First-principles data

Ga2MgSe2S2 in R-3m, No. 166, magnesium vacancy (V_Mg) by DD-RSH-CAM (remark: further charges may be stable) => (+2/0) CTL below the CBM 1.88 eV, (0/−2) CTL above the VBM 1.66 eV, (0/−2) CTL below the CBM 1.32 eV
anatase TiO2 in I41/amd, interstitial Li by r2SCAN with HSE06 band edges => (+1/0) CTL below the CBM 0.00 eV
ordered In0.5Ga0.5N in I-42d, No. 122, native nitrogen interstitial (N_i) by r2SCAN with HSE06 band edges (remark: further charges may be stable) => (+3/+2) CTL below the CBM 1.45 eV, (+2/+1) CTL above the VBM 0.57 eV, (+2/+1) CTL below the CBM 0.93 eV
Mg2AsN3 in Cmc21, No. 36, native nitrogen interstitial (N_i) by r2SCAN with HSE06 band edges (remark: further charges may be stable) => (+3/+2) CTL below the CBM 3.83 eV, (+2/+1) CTL above the VBM 0.38 eV, (+2/+1) CTL below the CBM 3.72 eV, (0/−1) CTL above the VBM 2.32 eV, (0/−1) CTL below the CBM 1.78 eV
2H-MoS2, arsenic in an interstitial position (As_i) by HSE06 hybrid DFT (remark: further charges may be stable) => (+2/+1) CTL below the CBM 1.08 eV, (+1/−1) CTL above the VBM 0.62 eV, (+1/−1) CTL below the CBM 0.83 eV
SrY2Si3O10 in P-1, Si vacancy, site 2i at 0.17 0.23 0.04 by HSE06 hybrid DFT => (+3/+2) CTL below the CBM 6.60 eV, (+2/+1) CTL above the VBM 0.81 eV, (+2/+1) CTL below the CBM 6.01 eV, (+1/0) CTL above the VBM 1.74 eV, (+1/0) CTL below the CBM 5.07 eV
double perovskite YBa2SbO6 in Fm-3m, No. 225, yttrium vacancy (V_Y) by r2SCAN with HSE06 band edges => (+3/+2) CTL below the CBM 5.14 eV, (+2/+1) CTL below the CBM 4.71 eV, (−2/−3) CTL above the VBM 1.26 eV
TaLi5O5 in C2/m, No. 12, substitutional titanium on the tantalum site (Ti_Ta) by r2SCAN with HSE06 band edges => (+1/0) CTL below the CBM 4.48 eV, (0/−1) CTL above the VBM 1.09 eV, (0/−1) CTL below the CBM 4.27 eV, (−1/−2) CTL above the VBM 5.32 eV